Computed values

Compound & Space group & Case & Theory & Remark & Result \\
\hline
RbAuPSe2S & C2/m & - & r2SCAN+rVV10 & - & Se 4p-band center vs. VBM (occupied states) -2.74 eV; per-atom electron population of the occupied S(3p) states 4.7; S 3p-band center vs. VBM (occupied states) -2.41 eV \\
tetragonal AuKTe$_2$ & P4/mbm, tetragonal & Sb at the Te position, 1 in every 16 substituted & hybrid DFT (HSE06) & - & calculated largest spacing between adjacent energy levels near the Fermi level 0.700 eV; calculated HOMO-LUMO gap 0.700 eV; total spin magnetic moment of the cell 1 Bohr magnetons; largest local magnetic moment (spin contribution) 0.421 Bohr magnetons \\
triclinic C$_{11}$H$_{13}$CuN$_5$O$_4$ & P$\bar{1}$, triclinic & - & hybrid DFT (HSE06) & - & calculated band-gap energy 3.13 eV \\
Sr5Ag2O8 & I4/mmm & at 300 K & DFT (r2SCAN) & - & frequency below which phonons contribute 50% of κ$_L$ 54 1/cm; frequency below which phonons contribute 90% of κ$_L$ 301 1/cm \\
tetragonal BrP$_5$Sr$_8$ & I$\bar{4}$, tetragonal & - & r2SCAN+rVV10 & - & principal component of the electric field gradient at the bromine site 1.40 ×10²¹ V/m²; bromine electric field gradient (EFG) asymmetry parameter 0.00; absolute value of the nuclear quadrupole coupling constant of bromine 10.5 MHz; highest Br NQR frequency 5.23 MHz \\
orthorhombic AcClH$_2$O$_2$ & Pnma, orthorhombic & - & r2SCAN shifted to the HSE06 gap & - & photon energy hν at the 1 per micron onset of direct absorption 6.49 eV; calculated absorption onset energy minus bandgap 0.07 eV; photon energy hν at the 10 per micron onset of direct absorption 7.56 eV; direct-transition absorption coefficient α(589 nm) 0.00 per μm; theoretical maximum power conversion efficiency of a 0.5 μm thick solar cell from direct absorption 0.0 % \\
double perovskite MgO$_6$Sr$_2$Te & I4/m, tetragonal & - & DFT (r2SCAN) & - & magnetization M 0.00 μB per atom \\
monoclinic As$_2$Bi$_3$TeY$_6$ & C2/m, monoclinic & - & r2SCAN+rVV10 & - & closest Y–As contact distance 2.91 Å; closest Y–Bi contact distance 3.03 Å; closest Y–Te contact distance 3.08 Å \\
rhombohedral Cd$_2$IKO$_6$ & R3, rhombohedral & - & DFT (r2SCAN) & - & absolute value of the nuclear quadrupole coupling constant of iodine 7.51 MHz; highest I NQR frequency 2.25 MHz \\
hexagonal Hf$_2$S (dihafnium sulfide) & P6$_3$/mmc, hexagonal & -1.2% (10$\bar{1}$0) biaxial strain & hybrid DFT (HSE06) & - & calculated band-gap energy 0.00 eV \\
tetragonal Y$_2$Mo$_3$O$_{12}$ (yttrium molybdate) & P$\bar{4}$2$_1$m, tetragonal & Mg at the Y position & r2SCAN with HSE06 band edges & - & PL band width W(300 K) for electron capture by the 0 state 0.74 eV \\
cubic Pt$_3$O$_4$ (platinum(II,IV) oxide) & Pm$\bar{3}$n, cubic & - & DFT (r2SCAN) & - & Pt RMS displacement per axis at 0 K 0.026 Å; O RMS displacement per axis at 0 K 0.056 Å \\
trigonal IrO$_6$SiSr & P312, trigonal & - & r2SCAN shifted to the HSE06 gap & - & n(0) 2.32; optical dielectric constant 5.39; optical constant n at 589 nm 2.95; Δn (long-wavelength limit) 0.420; birefringence at 589 nm 1.503; photon energy hν at the 1 per micron onset of direct absorption 1.71 eV \\
trigonal AlCaIrO$_6$ & P$\bar{3}$1c, trigonal & - & DFT (r2SCAN) & - & electronic density of states at the Fermi level N(E$_F$) 0.22 per eV per atom \\
cubic Cr$_7$O$_{12}$Sr & Im$\bar{3}$, cubic & - & MACE-MPA-0 (machine-learned potential) & - & min. optical phonon freq. at Γ (imag. as negative) -119.7 1/cm \\
monoclinic Be$_2$CdSe$_2$Te$_4$Zn$_3$ & C2, monoclinic & uniaxial [100] strain of +2%, laterally clamped & DFT (r2SCAN) & - & min. optical phonon freq. at Γ (imag. as negative) 47.95 1/cm \\
zinc-blende InP & F-43m & N on P's site next to S on P's site & hybrid DFT (HSE06) & - & total spin moment for q = +1 0 Bohr magnetons \\
Cu2SiO3 & Cmc21 & - & DFT (PBEsol) & doubtful: it relaxed to a cell whose proportions differ from the given one's by over 8% & electron effective mass m* 0.72 m₀ \\
monoclinic O$_5$PbSn$_3$ & P2$_1$, monoclinic & (101) surface & DFT (r2SCAN) & - & surface energy 0.03 J/m2 \\
monoclinic AcS$_4$Tl$_2$Y & P2/m, monoclinic & - & r2SCAN+rVV10 & - & ΔE$_{hull}$ 50 meV per atom; E$_{coh}$ 4.85 eV atom⁻¹; density ρ 6.25 g/cm^3; SOC-corrected formation energy -1.663 eV atom⁻¹ \\
rhombohedral DyKS$_2$ & R$\bar{3}$m, rhombohedral & - & r2SCAN+rVV10 & without LO-TO splitting & maximum zone-center phonon frequency (no LO-TO splitting) 280 1/cm \\
triclinic Li$_8$Mn$_2$O$_{11}$Pa$_2$ & P1, triclinic & - & r2SCAN+U & - & elastic stiffness constant C$_{24}$ 4.2 GPa; elastic stiffness constant C$_{25}$ -8.1 GPa; elastic stiffness constant C$_{26}$ -25.2 GPa; elastic stiffness constant C$_{34}$ -6.0 GPa; elastic stiffness constant C$_{35}$ -13.5 GPa; elastic stiffness constant C$_{36}$ 10.1 GPa \\
BaIrAl9 & P63/mmc & - & DFT (r2SCAN) & - & average Ba Bader charge 1.13 e; average Ir Bader charge -5.41 e; average Al Bader charge 0.48 e \\
monoclinic AsCdSbSn & Cc, monoclinic & - & r2SCAN+SOC & The undoped crystal's own electrons and holes change the coefficient by 10 μV/K or more up to 10¹⁹ per cm³ at 300 K, up to 10¹⁹ at 600 K and up to 10²⁰ at 900 K, and the second set's often at heavier doping and lower temperature too. Those values, of which some even have their sign reversed, hang on the gap, and on giving electrons and holes the same relaxation time. r2SCAN usually makes a gap too narrow. HSE06 gives these bands a gap of 0.09 eV & undoped electrical conductivity over relaxation time at 300 K 0.36 ×10¹⁸ per Ω m s; undoped electrical conductivity over relaxation time at 600 K 1.1 ×10¹⁸ per Ω m s; undoped electrical conductivity over relaxation time at 900 K 2.2 ×10¹⁸ per Ω m s \\